First-principles data

Ag2AlCr2S6 in C2/m, at 300 K; r²SCAN; cutoff frequency for 50% of the phonon heat transport: 69 cm-1; cutoff frequency for 90% of the phonon heat transport: 160 cm-1
CaTm2S4 in Pnma, at 300 K; r²SCAN; cutoff frequency for 50% of the phonon heat transport: 42 cm-1; cutoff frequency for 90% of the phonon heat transport: 113 cm-1
O5Pr2Ti in Pnma, at 300 K; r²SCAN; cutoff frequency for 50% of the phonon heat transport: 52 cm-1; cutoff frequency for 90% of the phonon heat transport: 170 cm-1
Ni3Mo2O8(TeO3) in C2/m, at 300 K; r2SCAN+U; cutoff frequency for 50% of the phonon heat transport: 56 cm-1; cutoff frequency for 90% of the phonon heat transport: 120 cm-1
ClO8Pr3Si2 in C2/c, at 300 K; r²SCAN; cutoff frequency for 50% of the phonon heat transport: 59 cm-1; cutoff frequency for 90% of the phonon heat transport: 296 cm-1
Tl2PtCl6 in Fm-3m, at 300 K; r2SCAN+rVV10; cutoff frequency for 50% of the phonon heat transport: 23 cm-1; cutoff frequency for 90% of the phonon heat transport: 79 cm-1
CrF6W in R-3, at 300 K; r2SCAN+U; cutoff frequency for 50% of the phonon heat transport: 53 cm-1; cutoff frequency for 90% of the phonon heat transport: 126 cm-1
TiCr2 in Fd-3m, at 600 K; r²SCAN; cutoff frequency for 50% of the phonon heat transport: 167 cm-1; cutoff frequency for 90% of the phonon heat transport: 264 cm-1